{"compound": "LuNi4As2", "space_group": "P42/mnm", "method": "r2SCAN", "EF-referenced center of mass of the occupied As 4s partial DOS [eV]": -12.67, "number of electrons in occupied 4p states per As atom": 3.8, "EF-referenced center of mass of the occupied As 4p partial DOS [eV]": -5.00}
{"compound": "monoclinic La4SbPSe2", "space_group": "P2/m", "method": "r²SCAN+rVV10", "EF-referenced center of mass of the occupied Sb 5p partial DOS [eV]": -2.35, "number of electrons in occupied 3p states per P atom": 3.8, "EF-referenced center of mass of the occupied P 3p partial DOS [eV]": -2.60, "number of electrons in occupied 4p states per Se atom": 4.5, "EF-referenced center of mass of the occupied Se 4p partial DOS [eV]": -4.17}
{"compound": "tetragonal Bi4MgLa2", "space_group": "P-4m2", "method": "r²SCAN+rVV10", "EF-referenced center of mass of the occupied Bi 6p partial DOS [eV]": -1.81}
{"compound": "Eu2PI", "space_group": "R-3m", "method": "r²SCAN+rVV10", "EF-referenced center of mass of the occupied I 5p partial DOS [eV]": -5.15}